[harmonic phonons (r2SCAN, with PBEsol+U's Born charges)] cubic perovskite F₃MnTl, element: Tl: ratio of the lowest phonon gap's upper edge to its lower (1 if there is no gap) by r2SCAN = 1.04, zero-point energy by r2SCAN = 32.7 meV per atom, vibrational entropy at 298 K by r2SCAN = 181.5 J/(mol K), harmonic heat capacity at 298 K by r2SCAN = 115.0 J/(mol K), mean frequency of Tl's vibrations by r2SCAN = 47 cm⁻¹, mean force constant of Tl by r2SCAN = 33 N/m
[r2SCAN+rVV10, harmonic] ordered HfTe₀.₅Se₀.₅ (space group #187), element: Te: ratio of the lowest phonon gap's upper edge to its lower (1 if there is no gap) by r2SCAN = 1, zero-point energy by r2SCAN = 27.7 meV per atom, vibrational entropy at 298 K by r2SCAN = 70.8 J/(mol K), mean frequency of Te's vibrations by r2SCAN = 156 cm⁻¹, mean force constant of Te by r2SCAN = 196 N/m, root-mean-square displacement of Te along one axis at 0 K by r2SCAN = 0.031 Å
[r2SCAN] TiNi2Ru (space group P4/mmm): energy above hull = 70 meV/atom, cohesive energy = 5.45 eV/atom, states at Fermi level = 0.66 per eV per atom, unenhanced Sommerfeld coefficient = 6.20 mJ/(mol K²), density = 8.94 g/cm³
[PBEsol+DMFT] Al₅Co₂Ni₂Pt (space group #8): electronic heat capacity coefficient γ = 23.44 mJ/(mol K²)
[r2SCAN+rVV10] CdSnAsP (space group I212121): isochoric heat capacity (50 K) = 34.8 J/(mol K), isochoric heat capacity (100 K) = 62.0 J/(mol K), isochoric heat capacity (200 K) = 85.6 J/(mol K), isochoric heat capacity (298 K) = 92.8 J/(mol K), isochoric heat capacity (600 K) = 98.0 J/(mol K), isochoric heat capacity (1000 K) = 99.2 J/(mol K)
[PET-MAD, harmonic, on a structure that the potential relaxed and DFT didn't] CaHfO (space group #59): ratio of the lowest phonon gap's upper edge to its lower (1 if there is no gap) by a learned potential = 1, zero-point energy by a learned potential = 41.8 meV per atom, vibrational entropy at 298 K by a learned potential = 85.8 J/(mol K)
[r2SCAN] Cs₂H₂O₇P₂ (space group #15): isochoric heat capacity (50 K) = 74 J/(mol K), isochoric heat capacity (100 K) = 113 J/(mol K), isochoric heat capacity (200 K) = 162 J/(mol K), isochoric heat capacity (298 K) = 198 J/(mol K), isochoric heat capacity (600 K) = 261 J/(mol K), isochoric heat capacity (1000 K) = 292 J/(mol K)
[PBEsol+DMFT] CoGaNi₂ (space group #216): electronic heat capacity coefficient γ = 54.04 mJ/(mol K²)
[r2SCAN] CoNiSi₂Y (space group #119): energy above hull = 0.0 meV/atom, cohesive energy = 5.39 eV/atom, states at Fermi level = 0.38 per eV per atom, unenhanced Sommerfeld coefficient = 4.50 mJ/(mol K²), density = 5.90 g/cm³
[r2SCAN] Ga₃SbV₁₂ (space group #47): energy above hull = 41 meV/atom, cohesive energy = 4.43 eV/atom, states at Fermi level = 0.97 per eV per atom, unenhanced Sommerfeld coefficient = 36.6 mJ/(mol K²), density = 6.98 g/cm³, formation energy with spin-orbit coupling = -0.236 eV/atom
[PBEsol+DMFT] K₃MoSe₄ (space group #217): electronic heat capacity coefficient γ = 25.056 mJ/(mol K²)
[r2SCAN] AlPd₂Zr (space group #166): energy above hull = 22 meV/atom, cohesive energy = 5.20 eV/atom, states at Fermi level = 0.52 per eV per atom, unenhanced Sommerfeld coefficient = 4.92 mJ/(mol K²), density = 8.27 g/cm³
[r2SCAN] Fe₉HfNb₂ (space group #166): energy above hull = 41 meV/atom, cohesive energy = 5.14 eV/atom, states at Fermi level = 0.63 per eV per atom, unenhanced Sommerfeld coefficient = 17.9 mJ/(mol K²), density = 8.87 g/cm³, formation energy with spin-orbit coupling = -0.041 eV/atom
[PBEsol+DMFT] Ga₂NiRh₃ (110) (space group #123), 6.3 Å thin film: electronic heat capacity coefficient γ = 26.946 mJ/(mol K²)
[r2SCAN] Co₃La₈Pd₂ (space group #12): energy above hull = 122 meV/atom, cohesive energy = 4.33 eV/atom, states at Fermi level = 0.79 per eV per atom, unenhanced Sommerfeld coefficient = 24.3 mJ/(mol K²), density = 6.37 g/cm³
[PBEsol+DMFT] LaNiGa3 (space group I-4m2): electronic heat capacity coefficient γ = 6.430 mJ/(mol K²)